{"formula": "triclinic C12H10Cl3N2Sb", "sg": "P-1", "xc": "r2SCAN+rVV10", "mean atoms-in-molecules (AIM) charge on N [e]": -1.36, "mean atoms-in-molecules (AIM) charge on H [e]": 0.10, "mean atoms-in-molecules (AIM) charge on C [e]": 0.16, "mean atoms-in-molecules (AIM) charge on Sb [e]": 1.72, "mean atoms-in-molecules (AIM) charge on Cl [e]": -0.64}
{"formula": "CsUO3F", "sg": "P21/m", "case": "at 300 K", "xc": "r2SCAN", "50% thermal conductivity accumulation frequency at 100 nm grain size [cm^-1]": 53, "90% thermal conductivity accumulation frequency at 100 nm grain size [cm^-1]": 503}
{"formula": "cubic SrPb3", "sg": "Pm-3m", "xc": "r2SCAN", "occupation n_6s per Pb atom": 1.8, "barycentre of the filled part of the Pb 6s band referenced to the Fermi energy [eV]": -8.55, "occupation n_6p per Pb atom": 2.6, "barycentre of the filled part of the Pb 6p band referenced to the Fermi energy [eV]": -2.22}
{"formula": "(10-10)-oriented hexagonal Ba4Nb2O9 surface", "sg": "P6_3/m", "case": "2 Ba (out of Ba2Nb2) termination above 2 O, O, O, 2 Nb (out of Ba2Nb2) and 2 O", "xc": "r2SCAN", "out-of-plane displacement of outer barium atoms (positive away from the slab centre) [Å]": -0.25}
{"formula": "tetragonal Sr2Rh4PdSb3", "sg": "P-4m2", "case": "neutral Sr vacancy defect (Vac_Sr), 30-atom cell, from the pure elements", "xc": "HSE06", "remark": "doubtful: it includes the strain energy of another functional's geometry", "formation energy [eV]": 3.6}
{"formula": "orthorhombic Fr2ZnSe2", "sg": "Ibam", "xc": "r2SCAN+rVV10", "minimum zinc–selenium bond distance d_min [Å]": 2.50, "minimum francium–selenium bond distance d_min [Å]": 3.63}
{"formula": "Cs2MoSe4", "sg": "Pnma", "xc": "r2SCAN+rVV10", "Se a-axis RMS displacement at 298 K [Å]": 0.163, "√⟨u_b²⟩ of Se at 298 K [Å]": 0.166, "rms vibrational amplitude of selenium in the c direction at 298 K [Å]": 0.178}
{"formula": "monoclinic Ca8PdSn2", "sg": "C2/m", "xc": "r2SCAN", "enthalpy of formation [eV/atom]": -0.5}
{"formula": "cubic Hf2CuIr", "sg": "Fm-3m", "xc": "PBEsol", "lowest zone-centre optic mode frequency (negative when imaginary) [cm^-1]": 74.51}
{"formula": "triclinic Ag2VO2(AsO4)", "sg": "P-1", "case": "Ag vacancy defect (Va_Ag), site 2i at 0.11 0.39 0.21, in the growth that favours it most", "xc": "r2SCAN with HSE06 band edges", "remark": "further charges may be stable", "ΔH_f (E_F = E_VBM + E_g/2) [eV]": 0.59}
{"formula": "triclinic CaAg2SiS3Se", "sg": "P1", "xc": "PBEsol", "G_Hill [GPa]": 12.52, "VRH-averaged elastic modulus E [GPa]": 34.47, "polycrystalline Poisson's ratio ν (Hill average)": 0.376, "longitudinal sound velocity v_l (polycrystalline) [km/s]": 3.743, "S-wave velocity of the polycrystalline material [km/s]": 1.668}
{"formula": "monoclinic AgIn(SO4)2", "sg": "C2/m", "case": "H interstitial defect (H_i)", "xc": "HSE06", "(+/-) defect level above the top of the valence band [eV]": 3.17, "(+/-) defect level below the bottom of the conduction band [eV]": 1.14}
{"formula": "cubic ZrTe3O8", "sg": "Ia-3", "xc": "r2SCAN", "occupation n_2p per O atom": 5.0, "occupied O 2p band centre relative to the VBM [eV]": -2.28}
{"formula": "B2 PdCu", "sg": "Pm-3m", "xc": "rSCAN", "remark": "doubtful: the average over energy may be far from the value at the Fermi level itself, and can even change the other way", "N(E) within ~0.2 eV of E_F [states/eV per atom]": 0.837}
{"formula": "L-SbOF", "sg": "Pnma", "case": "Sn on Sb's site", "xc": "r2SCAN+rVV10 with HSE06 band edges", "(+/0) defect level above the top of the valence band [eV]": 1.10, "(+/0) defect level below the bottom of the conduction band [eV]": 3.08, "(0/-) defect level above the top of the valence band [eV]": 1.18, "(0/-) defect level below the bottom of the conduction band [eV]": 3.00}
{"formula": "Ca2AsCl", "sg": "C2/c", "xc": "r2SCAN+rVV10", "energy above the hull (EAH) [meV atom⁻¹]": 10, "cohesive energy E_c [eV/atom]": 4.17, "mass density [g cm⁻³]": 3.06}